| compound | space group | case | theory | remark | result |
|---|---|---|---|---|---|
| HfSnO4 (hafnium tin oxide) | Cmmm, orthorhombic | negative charge carriers (e⁻) | r2SCAN + spin-orbit coupling | - | thermopower S with 1e+18 carriers/cm³ at 900 K -510 μV/K; thermopower S with 1e+19 carriers/cm³ at 900 K -314 μV/K; thermopower S with 1e+20 carriers/cm³ at 900 K -138 μV/K |
| InGaN2 | I-42d | electrons | HSE06 + spin-orbit coupling | - | thermopower S with 1e+18 carriers/cm³ at 900 K -380 μV/K; thermopower S with 1e+19 carriers/cm³ at 900 K -194 μV/K; thermopower S with 1e+20 carriers/cm³ at 900 K -67 μV/K |
| Ag2CdSnS4 (silver cadmium tin sulfide) | I-42m, tetragonal | holes in the valence band | r2SCAN + spin-orbit coupling | The undoped crystal's own electrons and holes change the coefficient by 10 μV/K or more up to 10¹⁸ per cm³ at 600 K and up to 10¹⁹ at 900 K, and the second set's often at heavier doping and lower temperature too. Those values, of which some even have their sign reversed, hang on the gap, and on giving electrons and holes the same relaxation time. r2SCAN usually makes a gap too narrow. HSE06 gives these bands a gap of 1.31 eV | thermopower S with 1e+18 carriers/cm³ at 900 K -107 μV/K; thermopower S with 1e+19 carriers/cm³ at 900 K 485 μV/K; thermopower S with 1e+20 carriers/cm³ at 900 K 353 μV/K; thermopower S with 1e+21 carriers/cm³ at 900 K 177 μV/K |
| CuGa(SO4)2 | C2/m | electrons | r2SCAN + spin-orbit coupling | - | thermopower S with 1e+18 carriers/cm³ at 900 K -563 μV/K; thermopower S with 1e+19 carriers/cm³ at 900 K -366 μV/K; thermopower S with 1e+20 carriers/cm³ at 900 K -180 μV/K |
| CaTiGeO5 | C2/c, monoclinic | negative charge carriers (e⁻) | r2SCAN + spin-orbit coupling | - | thermopower S with 1e+18 carriers/cm³ at 900 K -747 μV/K; thermopower S with 1e+19 carriers/cm³ at 900 K -549 μV/K; thermopower S with 1e+20 carriers/cm³ at 900 K -355 μV/K; thermopower S with 1e+21 carriers/cm³ at 900 K -188 μV/K |
| α-gallium sesquioxide | R-3c, rhombohedral | negative charge carriers (e⁻) | r2SCAN + spin-orbit coupling | - | thermopower S with 1e+18 carriers/cm³ at 900 K -461 μV/K; thermopower S with 1e+19 carriers/cm³ at 900 K -267 μV/K; thermopower S with 1e+20 carriers/cm³ at 900 K -103 μV/K |
| Ba2Se3S | P1, triclinic | holes in the valence band | HSE06 + spin-orbit coupling | - | thermopower S with 1e+18 carriers/cm³ at 900 K 706 μV/K; thermopower S with 1e+19 carriers/cm³ at 900 K 509 μV/K; thermopower S with 1e+20 carriers/cm³ at 900 K 312 μV/K; thermopower S with 1e+21 carriers/cm³ at 900 K 137 μV/K |
| Rb2PtC2 | P-3m1 | electrons | r2SCAN + spin-orbit coupling | The undoped crystal's own electrons and holes change the coefficient by 10 μV/K or more up to 10¹⁹ per cm³ at 900 K, and the second set's often at heavier doping and lower temperature too. Those values hang on the gap, and on giving electrons and holes the same relaxation time. r2SCAN usually makes a gap too narrow. HSE06 gives these bands a gap of 1.49 eV | thermopower S with 1e+18 carriers/cm³ at 900 K -287 μV/K; thermopower S with 1e+19 carriers/cm³ at 900 K -438 μV/K; thermopower S with 1e+20 carriers/cm³ at 900 K -256 μV/K; thermopower S with 1e+21 carriers/cm³ at 900 K -90 μV/K |
| beta-potassium silyl | Pnma, orthorhombic | negative charge carriers (e⁻) | HSE06 + spin-orbit coupling | - | thermopower S with 1e+18 carriers/cm³ at 900 K -728 μV/K; thermopower S with 1e+19 carriers/cm³ at 900 K -530 μV/K; thermopower S with 1e+20 carriers/cm³ at 900 K -339 μV/K; thermopower S with 1e+21 carriers/cm³ at 900 K -174 μV/K |
| lithium silicofluoride | P321, trigonal | holes in the valence band | r2SCAN + spin-orbit coupling | The holes are so heavy that they may hop rather than move in bands, which the calculation assumes | thermopower S with 1e+18 carriers/cm³ at 900 K 922 μV/K; thermopower S with 1e+19 carriers/cm³ at 900 K 724 μV/K; thermopower S with 1e+20 carriers/cm³ at 900 K 526 μV/K; thermopower S with 1e+21 carriers/cm³ at 900 K 327 μV/K |
| Li5NBr2 | Immm, orthorhombic | holes in the valence band | r2SCAN + spin-orbit coupling | The holes are so heavy that they may hop rather than move in bands, which the calculation assumes | thermopower S with 1e+18 carriers/cm³ at 900 K 891 μV/K; thermopower S with 1e+19 carriers/cm³ at 900 K 692 μV/K; thermopower S with 1e+20 carriers/cm³ at 900 K 494 μV/K; thermopower S with 1e+21 carriers/cm³ at 900 K 296 μV/K |
| beta-strontium hafnium sulfide | - | holes in the valence band | HSE06 + spin-orbit coupling | - | thermopower S with 1e+18 carriers/cm³ at 900 K 668 μV/K; thermopower S with 1e+19 carriers/cm³ at 900 K 470 μV/K; thermopower S with 1e+20 carriers/cm³ at 900 K 282 μV/K; thermopower S with 1e+21 carriers/cm³ at 900 K 138 μV/K |
| Sr6TeSe5 | C2/m, monoclinic | negative charge carriers (e⁻) | HSE06 + spin-orbit coupling | - | thermopower S with 1e+18 carriers/cm³ at 900 K -625 μV/K; thermopower S with 1e+19 carriers/cm³ at 900 K -428 μV/K; thermopower S with 1e+20 carriers/cm³ at 900 K -234 μV/K; thermopower S with 1e+21 carriers/cm³ at 900 K -77 μV/K |
| GeSi7 | P-43m, cubic | negative charge carriers (e⁻) | HSE06 + spin-orbit coupling | - | thermopower S with 1e+18 carriers/cm³ at 900 K -548 μV/K; thermopower S with 1e+19 carriers/cm³ at 900 K -423 μV/K; thermopower S with 1e+20 carriers/cm³ at 900 K -245 μV/K; thermopower S with 1e+21 carriers/cm³ at 900 K -120 μV/K |
| trigonal bismuth orthophosphate | - | holes in the valence band | HSE06 + spin-orbit coupling | - | thermopower S with 1e+18 carriers/cm³ at 900 K 826 μV/K; thermopower S with 1e+19 carriers/cm³ at 900 K 628 μV/K; thermopower S with 1e+20 carriers/cm³ at 900 K 429 μV/K; thermopower S with 1e+21 carriers/cm³ at 900 K 234 μV/K |
| Ca3Al2P4 | C2/c | electrons | HSE06 + spin-orbit coupling | - | thermopower S with 1e+18 carriers/cm³ at 900 K -657 μV/K; thermopower S with 1e+19 carriers/cm³ at 900 K -459 μV/K; thermopower S with 1e+20 carriers/cm³ at 900 K -271 μV/K; thermopower S with 1e+21 carriers/cm³ at 900 K -130 μV/K |
| Ga4Sb3As | I-42m | electrons | r2SCAN + spin-orbit coupling | The undoped crystal's own electrons and holes change the coefficient by 10 μV/K or more up to 10¹⁸ per cm³ at 600 K and up to 10¹⁹ at 900 K, and the second set's often at heavier doping and lower temperature too. Those values hang on the gap, and on giving electrons and holes the same relaxation time. r2SCAN usually makes a gap too narrow. HSE06 gives these bands a gap of 0.73 eV | thermopower S with 1e+18 carriers/cm³ at 900 K -201 μV/K; thermopower S with 1e+19 carriers/cm³ at 900 K -274 μV/K; thermopower S with 1e+20 carriers/cm³ at 900 K -152 μV/K |
| alpha-aluminum trihydride | - | holes in the valence band | r2SCAN + spin-orbit coupling | - | thermopower S with 1e+18 carriers/cm³ at 900 K 894 μV/K; thermopower S with 1e+19 carriers/cm³ at 900 K 696 μV/K; thermopower S with 1e+20 carriers/cm³ at 900 K 497 μV/K; thermopower S with 1e+21 carriers/cm³ at 900 K 297 μV/K |
| YAuGe (yttrium gold germanide) | P6_3mc, hexagonal | negative charge carriers (e⁻) | HSE06 + spin-orbit coupling | - | thermopower S with 1e+18 carriers/cm³ at 900 K -14 μV/K; thermopower S with 1e+19 carriers/cm³ at 900 K -16 μV/K; thermopower S with 1e+20 carriers/cm³ at 900 K -27 μV/K; thermopower S with 1e+21 carriers/cm³ at 900 K -83 μV/K |
| AgInZrS4 (silver indium zirconium sulfide) | Imma, orthorhombic | negative charge carriers (e⁻) | r2SCAN + spin-orbit coupling | The undoped crystal's own electrons and holes change the coefficient by 10 μV/K or more up to 10¹⁸ per cm³ at 900 K, and the second set's often at heavier doping and lower temperature too. Those values hang on the gap, and on giving electrons and holes the same relaxation time. r2SCAN usually makes a gap too narrow. HSE06 gives these bands a gap of 1.45 eV | thermopower S with 1e+18 carriers/cm³ at 900 K -439 μV/K; thermopower S with 1e+19 carriers/cm³ at 900 K -370 μV/K; thermopower S with 1e+20 carriers/cm³ at 900 K -201 μV/K; thermopower S with 1e+21 carriers/cm³ at 900 K -111 μV/K |
| tantalum trisulphide | P2_1/m, monoclinic | holes in the valence band | r2SCAN + spin-orbit coupling | The undoped crystal's own electrons and holes change the coefficient by 10 μV/K or more up to 10¹⁹ per cm³ at 300 K, up to 10²⁰ at 600 K and up to 10²⁰ at 900 K, and the second set's often at heavier doping and lower temperature too. Those values, of which some even have their sign reversed, hang on the gap, and on giving electrons and holes the same relaxation time. r2SCAN usually makes a gap too narrow. HSE06 gives these bands a gap of 0.49 eV | thermopower S with 1e+18 carriers/cm³ at 900 K -15 μV/K; thermopower S with 1e+19 carriers/cm³ at 900 K -6 μV/K; thermopower S with 1e+20 carriers/cm³ at 900 K 84 μV/K; thermopower S with 1e+21 carriers/cm³ at 900 K 126 μV/K |
| aluminum(III) oxide | C2/m, monoclinic | negative charge carriers (e⁻) | r2SCAN + spin-orbit coupling | - | thermopower S with 1e+18 carriers/cm³ at 900 K -528 μV/K; thermopower S with 1e+19 carriers/cm³ at 900 K -332 μV/K; thermopower S with 1e+20 carriers/cm³ at 900 K -151 μV/K |
| sodium pyrosulphate | P-1, triclinic | negative charge carriers (e⁻) | r2SCAN + spin-orbit coupling | - | thermopower S with 1e+18 carriers/cm³ at 900 K -566 μV/K; thermopower S with 1e+19 carriers/cm³ at 900 K -369 μV/K; thermopower S with 1e+20 carriers/cm³ at 900 K -182 μV/K |
| indium oxide chloride | Pmmn, orthorhombic | holes in the valence band | HSE06 + spin-orbit coupling | - | thermopower S with 1e+18 carriers/cm³ at 900 K 820 μV/K; thermopower S with 1e+19 carriers/cm³ at 900 K 622 μV/K; thermopower S with 1e+20 carriers/cm³ at 900 K 424 μV/K; thermopower S with 1e+21 carriers/cm³ at 900 K 225 μV/K |
| Ga7Te10 (gallium telluride) | R32, rhombohedral | negative charge carriers (e⁻) | r2SCAN + spin-orbit coupling | The undoped crystal's own electrons and holes change the coefficient by 10 μV/K or more up to 10¹⁸ per cm³ at 900 K, and the second set's often at heavier doping and lower temperature too. Those values hang on the gap, and on giving electrons and holes the same relaxation time. r2SCAN usually makes a gap too narrow. In the DFT code and without spin-orbit coupling, HSE06 gives these bands a gap of 1.58 eV | thermopower S with 1e+18 carriers/cm³ at 900 K -520 μV/K; thermopower S with 1e+19 carriers/cm³ at 900 K -521 μV/K; thermopower S with 1e+20 carriers/cm³ at 900 K -327 μV/K; thermopower S with 1e+21 carriers/cm³ at 900 K -129 μV/K |
| NiAs-type magnesium telluride | - | holes in the valence band | HSE06 + spin-orbit coupling | - | thermopower S with 1e+18 carriers/cm³ at 900 K 644 μV/K; thermopower S with 1e+19 carriers/cm³ at 900 K 450 μV/K; thermopower S with 1e+20 carriers/cm³ at 900 K 260 μV/K; thermopower S with 1e+21 carriers/cm³ at 900 K 108 μV/K |
| HgCd2S3 (mercury cadmium sulfide) | Cmc2_1, orthorhombic | negative charge carriers (e⁻) | r2SCAN + spin-orbit coupling | - | thermopower S with 1e+18 carriers/cm³ at 900 K -378 μV/K; thermopower S with 1e+19 carriers/cm³ at 900 K -194 μV/K; thermopower S with 1e+20 carriers/cm³ at 900 K -70 μV/K |
| Ca3InAs2N | Immm, orthorhombic | negative charge carriers (e⁻) | r2SCAN + spin-orbit coupling | The undoped crystal's own electrons and holes change the coefficient by 10 μV/K or more up to 10¹⁸ per cm³ at 300 K, up to 10¹⁹ at 600 K and up to 10²⁰ at 900 K, and the second set's often at heavier doping and lower temperature too. Those values hang on the gap, and on giving electrons and holes the same relaxation time. r2SCAN usually makes a gap too narrow. HSE06 gives these bands a gap of 0.02 eV | thermopower S with 1e+18 carriers/cm³ at 900 K -98 μV/K; thermopower S with 1e+19 carriers/cm³ at 900 K -112 μV/K; thermopower S with 1e+20 carriers/cm³ at 900 K -145 μV/K |
| Sr2O(CN2) | R-3m, rhombohedral | holes in the valence band | r2SCAN + spin-orbit coupling | - | thermopower S with 1e+18 carriers/cm³ at 900 K 820 μV/K; thermopower S with 1e+19 carriers/cm³ at 900 K 622 μV/K; thermopower S with 1e+20 carriers/cm³ at 900 K 424 μV/K; thermopower S with 1e+21 carriers/cm³ at 900 K 232 μV/K |
| C2H8NNaO6P2 | P-1, triclinic | negative charge carriers (e⁻) | HSE06 + spin-orbit coupling | - | thermopower S with 1e+18 carriers/cm³ at 900 K -606 μV/K; thermopower S with 1e+19 carriers/cm³ at 900 K -409 μV/K; thermopower S with 1e+20 carriers/cm³ at 900 K -217 μV/K; thermopower S with 1e+21 carriers/cm³ at 900 K -59 μV/K |
| Ba2Ga2SiO7 | P2_1, monoclinic | negative charge carriers (e⁻) | r2SCAN + spin-orbit coupling | - | thermopower S with 1e+18 carriers/cm³ at 900 K -525 μV/K; thermopower S with 1e+19 carriers/cm³ at 900 K -329 μV/K; thermopower S with 1e+20 carriers/cm³ at 900 K -149 μV/K |
| Ba2Ag2HfSe5 (barium silver hafnium selenide) | C2/m, monoclinic | holes in the valence band | HSE06 + spin-orbit coupling | - | thermopower S with 1e+18 carriers/cm³ at 900 K 448 μV/K; thermopower S with 1e+19 carriers/cm³ at 900 K 362 μV/K; thermopower S with 1e+20 carriers/cm³ at 900 K 187 μV/K; thermopower S with 1e+21 carriers/cm³ at 900 K 86 μV/K |